First-principles data

[DFT-LDA] orthorhombic InGaAl₂N₄ in Amm2: E_f = -1.08 eV/atom
[r²SCAN] monoclinic Zr₂CoPdSi₂ in C2/m: E_f = -0.83 eV/atom
[SCAN] tetragonal ZnWO₄ (zinc tungsten oxide) in I4₁/a (remark: doubtful: it includes the strain energy of another functional's geometry): E_f = -2.01 eV/atom [experiment: ZnWO4 (P2/c): formation enthalpy -2.12 eV/atom (298 K)]
[r²SCAN] cubic Zr₄Re₂N in Fd-3m: E_f = -0.73 eV/atom
[LAK] tetragonal RbCl₂F in P4/mmm: E_f = -1.62 eV/atom
[r²SCAN] tetragonal Zr₂MoCu in P4/mmm: E_f = -0.09 eV/atom
[GGA-PBEsol] Sc2Hf2Pd9Pt3 in I4/mmm: E_f = -0.97 eV/atom
[rev-vdW-DF2] monoclinic TaCl₃ (tantalum(III) chloride) in C2/m: E_f = -1.35 eV/atom [experiment: TaCl3 (phase not stated): formation enthalpy -581.6 kJ/mol (298 K)]